Calculated properties

AlF8HgLi2 (Cmmm) by DFT-r2SCAN → energy above hull 29 meV/atom, cohesive energy 3.94 eV/atom, density 4.90 g/cm³, formation energy with spin-orbit coupling -2.759 eV/atom